crystal, symmetry, case, method, remark, result
Mg1 Pd3, "Fm-3m, cubic", -, r2SCAN, -, real part of the dielectric function at 633 nm -8.2; imaginary permittivity ε″ at 633 nm 26
Se4 Ti2 Zn1, "Fd-3m, cubic", -, r2SCAN, -, ηQ(Se) 0.00
Cl1 Po1 Sm1, "P4/nmm, tetragonal", -, r2SCAN+rVV10, -, cell volume per atom 27 Å³/atom
Au2 Ir1 Sc8, "C2/m, monoclinic", -, r2SCAN, -, shear modulus of elasticity 43.3 GPa; E 112 GPa; Poisson ratio 0.29; crystal density 6.75 g/cm3; modulus of hydrostatic compression 88.8 GPa; universal anisotropy index A^U 0.35
F8 In2 Mg3, "C2/m, monoclinic", positive charge carriers (holes), HSE06+SOC, -, thermoelectric power (TEP) at 900 K with doping of 1e+18 per cubic centimetre 701 uV/K; thermoelectric power (TEP) at 900 K with doping of 1e+19 per cubic centimetre 503 uV/K; thermoelectric power (TEP) at 900 K with doping of 1e+20 per cubic centimetre 306 uV/K; thermoelectric power (TEP) at 900 K with doping of 1e+21 per cubic centimetre 119 uV/K
Cs1 Po2 Sb1, "P21/c, monoclinic", Mg-for-Sb substitution, HSE06, -, ε(1-/1+) − Ev 0.39 eV; Ec − ε(1-/1+) 0.36 eV
AgIn, C2/m, -, r2SCAN, -, reflectivity (450 nm) 77 %; reflectivity (550 nm) 74 %; reflectivity (633 nm) 78 %; reflectivity (650 nm) 78 %
Pb(SH)Br, C2/m, -, r2SCAN+rVV10, -, energy above the convex hull 7 meV/atom; E_coh 3.12 eV/atom; crystal density 5.68 g/cm3; formation energy per atom including spin-orbit coupling -0.559 eV/atom
potassium selenocyanate (KSeCN), "P21/c, monoclinic", -, r2SCAN+rVV10, -, mh* (∥ b) 1.4 mₑ; valence-band hole effective mass at an angle of 26° to a 6.8 mₑ; m*h (16° off [101]) 20 mₑ
P1 Sr2, "R-3m, rhombohedral", "(11-20) surface plane, 8.8 Å thin film", MS-B86bl, doubtful: it includes the strain energy of another functional's geometry, specific surface energy 0.5 J m-2
Cd1 S4 Zn3, "I-42m, tetragonal", "temperature: 900, bands: hse06, carriers: holes, doping: 19", strained cells' stresses (r2SCAN+rVV10), -, longitudinal elastic constant supplied to AMSET 115 GPa
indium monosulfide (InS), "Pnnm, orthorhombic", T = 300 K, r2SCAN, -, "median velocity of phonons carrying heat along the worst-conducting direction 1.3 km/s; median τph (heat carriers, lowest-κ direction) 42 ps"